Calculated properties

| Compound | Symmetry | Method | Result |
|---|---|---|---|
| rhombohedral YInSe₃ | R3m | vdW-DF | cell volume (hexagonal axes, Z = 3) 473.2 Å³ |
| ReMoS2Se2 | P3m1 | DFT (LDA) | cell volume 106.6 Å³; number of formula units Z 1 |
| D022 MoNi₃ | - | DFT-r2SCAN | cell volume 92.48 Å³; number of formula units Z 2 |
| hexagonal AgBi₂ | P6/mmm | PBE+D3 | cell volume 83.83 Å³; number of atoms in the cell 3 |
| tetragonal BaSr₃Cl₄F₄ | I4mm | SevenNet-0 (machine-learned potential) | cell volume 563.7 Å³; number of formula units Z 2 |
| MoFeCu2 | Pmmm | DFT-PBEsol | cell volume (Z = 1) 49.01 Å³ |
| monoclinic Cs₃Rb₂NaBr₆ | C2/m | r2SCAN+rVV10 | cell volume (24 atoms) 974.4 Å³ |
| trigonal BaTiAs₂O₈ | P-3 | MACE-MPA-0 (machine-learned potential) | cell volume (12 atoms) 183.3 Å³ |